First-principles data

Formula	Symmetry	System	Functional	Remark	Result
alpha-AlLiSi₂O₆	-	silicon on the aluminum site	r2SCAN with HSE06 band edges	-	zero-phonon line for hole capture in charge state -1 5.91 eV; lattice relaxation energy for hole capture by the -1 charge state 1.91 eV; mean energy of the phonons coupled to hole capture by a centre of charge -1 73 meV; lower limit of the Huang-Rhys parameter for hole capture at q = -1 26.3; classical energy barrier for hole capture by multiphonon emission at charge -1 2.11 eV; PL band maximum ħω_max for radiative capture of a VBM hole in charge state -1 4.01 eV
trigonal H₂CoO₂	P3̄m1, No. 164	nanosheet, 1-layer-thick film	r2SCAN+rVV10	-	cleavage energy 0.69 J/m²
Ca6RuN5	Cmcm	-	r2SCAN and HSE06	-	high-frequency dielectric constant 5.44; ε_ion 9.56; refractive index 2.33; Δn 0.146; below-gap reflectance 0.160; high-frequency polarizability α_∞ 29.9 Å³ per formula unit
monoclinic TaRh₂Pt₄ intermetallic	C2/m, No. 12	-	r²SCAN	-	Rh-site V_zz -2.35 ×10²¹ V/m²; rhodium electric field gradient (EFG) asymmetry parameter 0.14
monoclinic Sc₄Ni₂In₅ intermetallic	P2/m, No. 10	-	r²SCAN	-	compression modulus 79 GPa
Hg8Se7S	F-43m	-	r²SCAN	-	ΔE_f -0.25 eV per atom
CaZn10Al2	Fmmm	-	r²SCAN	-	ΔE_f -0.14 eV per atom
monoclinic Ba₈MgZn₂ intermetallic	C2/m, No. 12	-	r²SCAN	-	ρ × λ (worst axis) 75.5 ×10⁻¹⁶ Ω m²; transport spin polarisation 14 %
Mg4Sc3Ag	P4/mmm	Hf substituting for Sc (14-fold site), 1 in 12	HSE06	-	substitution energy 0.61 eV
orthorhombic strontium lead selenide Sr₃PbSe₄	Pmmm, No. 47	-	r2SCAN+rVV10 shifted to the HSE06 gap	-	refractive index in the long-wavelength limit 2.53; high-frequency dielectric constant 6.42; real part of the complex refractive index at 589 nm 2.83; long-wavelength refractive-index anisotropy 0.189; birefringence value (Δn) at λ = 589 nm 0.479; optical absorption edge at 1 μm⁻¹ (direct transitions only) 2.62 eV
CdGeP₂ chalcopyrite	-	temperature: 300, bands: hse06, carriers: holes, doping: 19	perturbation theory (r2SCAN)	-	AMSET input high-frequency relative permittivity 10.8
monoclinic Sn₃SeS₃	P2₁/m, No. 11	positive charge carriers (holes)	HSE06 with spin–orbit coupling	-	S at carrier concentration 1e+18 cm⁻³ and T = 300 K 386 μV/K; S at carrier concentration 1e+19 cm⁻³ and T = 300 K 234 μV/K; S at carrier concentration 1e+20 cm⁻³ and T = 300 K 60 μV/K
Ta2GeB	P63/mmc	-	r²SCAN	-	B 2p electron count per atom (filled states) 2.6; centroid of the occupied B 2p PDOS (E_F = 0) -3.42 eV
Ta2WMo	P4/mmm	-	r²SCAN	-	density of states at the Fermi energy including spin-orbit interaction 0.71 per eV per atom
orthorhombic praseodymium lutetium selenide PrLuSe₃	Cmcm, No. 63	-	r2SCAN+rVV10 shifted to the HSE06 gap	-	n_a(589 nm) 3.23; RI at 589 nm (along b) 3.07; n_c(589 nm) 3.01
rhombohedral MgNi₂In₄ intermetallic	R3̄m, No. 166	(101̄1)-oriented surface, 7.4 Å thick film	r²SCAN	doubtful	density of states within about 0.2 eV of the Fermi energy 0.526 states/eV per atom